Ga2 Ge1 Mg1 P4 [I4̄2m, No. 121] by r2SCAN → strength of the strongest infrared line 974 km/mol per formula unit, strength per volume of all the infrared lines 16.26 km/mol per Å³, share of the strongest infrared line in the strength of all 35 %, highest vibration at Γ, without the longitudinal shift 405 cm⁻¹
MnAl5 [P6322] by r2SCAN → resistivity times mean free path along worst axis 23.6 ×10⁻¹⁶ Ω m²
Zr₉S₂ (101) (I4₁/amd)/CaMg₂As₂ (0001) (P3̄m1) junction by r²SCAN+rVV10 (remark: this method failed a lab check: work of separation) → work of separation 1.84 J/m²
Bi1 Cr2 O6 Sr1 [P1, No. 1] by r²SCAN+U shifted to the HSE06 gap → refractive index at long wavelengths 2.64, electronic permittivity 6.95, refractive index at 589 nm 2.73, birefringence at long wavelengths 0.488, birefringence at 589 nm 0.367, onset of direct absorption at 1 per μm 1.80 eV
Ni1 Pt4 V5 [P4/mmm, No. 123] by r2SCAN → states at Fermi level with spin-orbit coupling 0.71 per eV per atom, cohesive energy with spin-orbit coupling 5.36 eV/atom
P6 Pd4 Sr1 [C2/c, No. 15] by r2SCAN → field gradient Vzz (Sr) -3.51 ×10²¹ V/m², field gradient's asymmetry (Sr) 0.65, quadrupole coupling size (Sr) 25.9 MHz, highest NQR line (Sr) 4.17 MHz
Ba3Fe2O7 [I4/mmm] by r²SCAN+U → site moments (Fe) 3.52 μB
Ir1 Mg1 Ta1 Zn1 [F4̄3m, No. 216], 193Ir Mössbauer parameters by r2SCAN → isomer shift against Ir metal (Ir) 1.53 mm/s, quadrupole splitting (Ir) 0.00 mm/s
C1 Co1 Cr2 [Pnma, No. 62] by r2SCAN → resistivity times mean free path along worst axis 63.9 ×10⁻¹⁶ Ω m²
Ga3 In1 Pd4 [R3, No. 146] by r2SCAN → calculated band gap 0.00 eV
NaBr·2H2O [P21/c] by r²SCAN+rVV10 → mean electron mass 0.43 electron masses
LaNi2P2 [P4/nmm] by r2SCAN → mean interband ε2 from 800 to 2500 nm 30